crystal & space group & case & theory & result \\
\hline
orthorhombic B3CuIr4 & Pmmm & - & r²SCAN & modulus of elasticity in shear 107 GPa; tensile modulus 286 GPa; Poisson's ratio 0.33; crystallographic density D$_{x}$ 15.9 g/cm3; K 278 GPa; universal anisotropy index (5G_V/G$_{R}$ + K$_{V}$/K$_{R}$ − 6) 0.71 \\
MgCoRuO6 & P-31c & - & r2SCAN+U & bulk modulus B$_{0}$ 141 GPa \\
Ba$_{2}$Ni$_{2}$In$_{3}$ & C2/m & - & r²SCAN & volume-specific absorption cross-section σ$_{abs}$/V of a small sphere in H₂O (400–700 nm) 21 μm²/μm³; volume-specific absorption cross-section σ$_{abs}$/V of a small sphere in H₂O (700–1350 nm) 7.1 μm²/μm³ \\
WSi$_{2}$C$_{3}$ & Imm2 & (010) face, thickness t = 19.1 Å & HSE06 & theoretical E$_{g}$ 0.00 eV \\